Computed values

SCAN run on Si5GeSn4 (I-4m2, tetragonal) finished: unit cell volume = 520.5 Å³, number of formula units Z = 2
PET-OMAD-S (machine-learned potential) run on TaNbC2 (Pmm2, orthorhombic) finished: unit cell volume = 45.29 Å³, number of formula units Z = 1
PBEsol run on CrB-type ZrNi finished: unit cell volume = 129.4 Å³, number of formula units Z = 4
HSE06 run on yttrium hypocarbide electride (R-3m, rhombohedral) finished: unit cell volume (hexagonal axes) = 207.5 Å³, number of atoms in the cell = 9, volume per atom = 23.06 Å³
PW91 run on SrAu2 (P6/mmm, hexagonal) finished: unit cell volume (3 atoms) = 78.12 Å³
r2SCAN run on Tl2Ca2O5 (Cmc2_1, orthorhombic) finished: unit cell volume = 508.3 Å³, number of formula units Z = 4
MACE-MPA-0+D3(BJ) (machine-learned potential) run on yttrium orthoscandate (R32, rhombohedral) finished: unit cell volume (hexagonal axes) = 395.3 Å³, number of formula units Z = 6
r2SCAN run on In2AlN3 (P-3m1) finished: unit cell volume = 66.93 Å³, number of formula units Z = 1
PBE run on Ga3Nb3N8 (Pm, monoclinic) finished: unit cell volume (14 atoms) = 200.1 Å³, volume per atom = 14.29 Å³
r2SCAN run on HfPtCuIn (F-43m) finished: unit cell volume (Z = 4) = 271.5 Å³
r2SCAN run on MnSc2Se4 (Fd-3m) finished: unit cell volume = 1375 Å³, number of formula units Z = 8
PBEsol run on HfZrV2O8 (Pm, monoclinic) finished: unit cell volume = 208.2 Å³, number of formula units Z = 1